First-principles data

Task: estimate the HSE result for the neutral S self-interstitial (S<sub>i</sub>) in ordered Hg<sub>0.5</sub>Zn<sub>0.5</sub>S<sub>0.5</sub>Te<sub>0.5</sub> (I2<sub>1</sub>2<sub>1</sub>2<sub>1</sub>, no. 24) (32-site supercell, all Δμ = 0 relative to the elemental phases).
Answer: formation energy 1.19 eV

Q: What does mBEEF give for a neutral C interstitial (C<sub>i</sub>) in BaMg<sub>2</sub>PtAu (I4mm, no. 107) (25-site supercell, all Δμ = 0 relative to the elemental phases) (remark: doubtful: it includes the strain energy of another functional's geometry)?
A: The formation energy is 1.77 eV.

Task: estimate the r2SCAN-L result for a neutral Ta interstitial in TaMoSSe3 (P3m1) (48-atom cell, from the pure elements) (remark: doubtful: it includes the strain energy of another functional's geometry).
Answer: formation energy 0.58 eV

Q: What does r²SCAN give for a neutral Rh vacancy (V<sub>Rh</sub>) (5-fold site) in LaRh<sub>2</sub>P<sub>2</sub> (P4/nmm, no. 129) (40-site supercell, all Δμ = 0 relative to the elemental phases)?
A: The formation energy is 2.24 eV.

Task: estimate the r2SCAN+rVV10 result for a neutral W-on-Se antisite defect (W<sub>Se</sub>) (site 1 of 2) in NbW<sub>4</sub>S<sub>8</sub>Se<sub>2</sub> (Cm, no. 8) (30-site supercell, all Δμ = 0 relative to the elemental phases).
Answer: formation energy 5.32 eV

Q: What does r2SCAN+SOC give for a neutral Zr-on-Hf antisite defect (Zr<sub>Hf</sub>) in ordered Hf<sub>0.5</sub>Zr<sub>0.5</sub>Ge (R-3m, no. 166) (28-site supercell, all Δμ = 0 relative to the elemental phases) (remark: doubtful: it includes the strain energy of another functional's geometry)?
A: The formation energy is -0.35 eV.

Task: estimate the SevenNet-l3i5 (machine-learned potential) result for a neutral Al vacancy (V<sub>Al</sub>) (site 1 of 5) in Al<sub>5</sub>NAs<sub>4</sub> (Cm, no. 8) (30-site supercell, all Δμ = 0 relative to the elemental phases).
Answer: formation energy 2.29 eV

Q: What does r²SCAN give for a neutral Sr vacancy (V<sub>Sr</sub>) in Sr<sub>9</sub>Cu<sub>2</sub>Zn<sub>4</sub>O<sub>14</sub> (C2/m, no. 12) (4i site at (0.19, 0, 0.07), Sr-rich conditions)?
A: The formation energy is 6.51 eV.

Q: What does r2SCAN+rVV10 give for a neutral Ni vacancy (V<sub>Ni</sub>) (next to 4 Si) in PtNi<sub>3</sub>Si<sub>5</sub> (P3m1, no. 156) (36-site supercell, all Δμ = 0 relative to the elemental phases)?
A: The formation energy is 0.65 eV.

Q: What does HSE give for a neutral N vacancy (site 1 of 3) in VW5N6 (P-6m2) (48-atom cell, from the pure elements) (remark: doubtful: it includes the strain energy of another functional's geometry)?
A: The formation energy is -0.78 eV.

Task: estimate the GGA-PBEsol result for a neutral Sb-on-Ti antisite defect (Sb<sub>Ti</sub>) (next to 4 Sb and 8 Ti) in Ti<sub>5</sub>In<sub>2</sub>Sb (I4/mmm, no. 139) (32-site supercell, all Δμ = 0 relative to the elemental phases).
Answer: formation energy 0.58 eV

Q: What does r2SCAN+U give for a neutral Mn vacancy (V<sub>Mn</sub>) in hexagonal indium manganite (P6<sub>3</sub>cm, no. 185) (μ_Mn at the Mn-rich limit)?
A: The formation energy is 6.77 eV.

Task: estimate the MS-B86bl result for a neutral Si-on-Co antisite defect (Si<sub>Co</sub>) in ScRhCoSi<sub>2</sub> (I-4m2, no. 119) (25-site supercell, all Δμ = 0 relative to the elemental phases) (remark: doubtful: it includes the strain energy of another functional's geometry).
Answer: formation energy 1.63 eV

Task: estimate the r²SCAN result for a neutral Zr vacancy (V<sub>Zr</sub>) in RhZr<sub>2</sub>Te<sub>6</sub> (P-3m1, no. 164) (μ_Zr at the Zr-rich limit).
Answer: formation energy 4.84 eV

Q: What does HSE give for a neutral Cu vacancy (V<sub>Cu</sub>) (site 3 of 3) in Rh<sub>3</sub>Cu<sub>5</sub> (R-3m, no. 166) (32-atom supercell, Rh-rich conditions) (remark: doubtful: it includes the strain energy of another functional's geometry)?
A: The formation energy is 1.36 eV.

Task: estimate the r2SCAN+rVV10 result for a neutral H vacancy in C16H12Ag2N8 (P-1) (site 2i at 0.2 0.92 0.56, H-rich).
Answer: formation energy 1.66 eV

Task: estimate the r²SCAN result for a neutral Zn vacancy (V<sub>Zn</sub>) in SrZn<sub>5</sub> (P6/mmm, no. 191) (under zinc-rich conditions, on the 2c site at fractional coordinates 1/3, 2/3, 0).
Answer: formation energy 0.80 eV

Task: estimate the HSE result for a neutral P-on-Au antisite defect (P<sub>Au</sub>) in Ba<sub>3</sub>Au<sub>2</sub>Zn<sub>2</sub>P<sub>4</sub> (P-3m1, no. 164) (33-site supercell, all Δμ = 0 relative to the elemental phases) (remark: doubtful: it includes the strain energy of another functional's geometry).
Answer: formation energy 1.33 eV

Q: What does r2SCAN+SOC give for a neutral Pd vacancy (V<sub>Pd</sub>) (site 3 of 4) in HfPd<sub>9</sub>Sn<sub>2</sub> (P4/mmm, no. 123) (24-site supercell, all Δμ = 0 relative to the elemental phases) (remark: doubtful: it includes the strain energy of another functional's geometry)?
A: The formation energy is 1.38 eV.

Q: What does r²SCAN give for a neutral Ni vacancy (V<sub>Ni</sub>) in CuAl2-type Ta<sub>2</sub>Ni (μ_Ni at the Ni-rich limit)?
A: The formation energy is 2.86 eV.

Task: estimate the HSE result for a neutral Ga vacancy (V<sub>Ga</sub>) (site 2 of 2) in InGa<sub>2</sub>B<sub>2</sub>Sb<sub>5</sub> (Cm, no. 8) (30-site supercell, all Δμ = 0 relative to the elemental phases) (remark: doubtful: it includes the strain energy of another functional's geometry).
Answer: formation energy 1.65 eV

Task: estimate the GGA-PBEsol result for a neutral Te vacancy (V<sub>Te</sub>) (site 1 of 3) in ordered InTe<sub>0.375</sub>Se<sub>0.25</sub>S<sub>0.375</sub> (Cm, no. 8) (48-site supercell, all Δμ = 0 relative to the elemental phases).
Answer: formation energy 0.69 eV

Task: estimate the r²SCAN result for a neutral Be vacancy (V<sub>Be</sub>) in Zn<sub>4</sub>BeS<sub>5</sub> (I-4m2, no. 119) (μ_Be at the Be-rich limit).
Answer: formation energy 4.64 eV

Q: What does LDA give for a neutral Zr vacancy in Tl2ZrSe3 (P21/m) (24-atom cell, from the pure elements)?
A: The formation energy is 6.21 eV.